Calculations on inverse Heusler Mn2RhGa (space group F-43m) with r2SCAN yield a Re(ε) at 633 nm of 3.2 and an imaginary part of the dielectric constant at a wavelength of 633 nm of 15.
Calculations on delta-Er2S3 (space group No. 11) with r2SCAN yield an occupation n_5d per Er atom of 1.8, an occupation n_3p per S atom of 4.7 and a centroid of the occupied S 3p PDOS (E_VBM = 0) of -2.23 eV.
With r²SCAN+rVV10 shifted to the HSE06 gap, we obtain for Zr2TeS3 (space group No. 12) a calculated optical absorption onset relative to E_g of 0.52 eV, a threshold energy for direct absorption of 10 per micrometer of 1.21 eV, a linear absorption coefficient (direct transitions, 589 nm) of 31 per μm and an ideal PCE at 0.5 μm absorber thickness (direct transitions only) of 9.0 %.
With HSE06, we obtain for Zr2CdC (space group P63/mmc) a heat of formation of -0.66 eV/atom.